According to r2SCAN+rVV10, roubaultite (Cu₂U₃O₈(CO₃)₂(OH)₂·4H₂O) has an elastic stiffness C45 of 12.3 GPa, an elastic stiffness C46 of 5.3 GPa and an elastic stiffness C56 of 14.1 GPa.
According to r2SCAN+U, CuMn₂(PO₄)₃ (P1̄, triclinic) has an elastic stiffness C11 of 209 GPa, an elastic stiffness C12 of 49.2 GPa, an elastic stiffness C13 of 63.9 GPa, an elastic stiffness C22 of 163 GPa, an elastic stiffness C23 of 43.0 GPa and an elastic stiffness C33 of 111 GPa.